DFT results

| formula | symmetry | case | theory | remark | result |
|---|---|---|---|---|---|
| ZrTi5S8 | Cmmm | -1.5% uniaxial strain along [001] | optB88-vdW | - | DOS near EF (about ±0.4 eV) 0.746 states/eV per atom |
| B3Ca4KO9 | Ama2 | - | DFT (r2SCAN) | without LO-TO splitting | highest phonon wavenumber at q = 0 (without LO–TO splitting) 1313 1/cm |
| Gd2O3 | C2/m | - | DFT-PBEsol | - | average distance from Gd to its 4 nearest neighbors 2.252 angstrom |
| Al8HfMn4 | I4/mmm | - | DFT (r2SCAN) | - | Mn–Al nearest-neighbor distance 2.53 angstrom; Hf–Al nearest-neighbor distance 2.92 angstrom |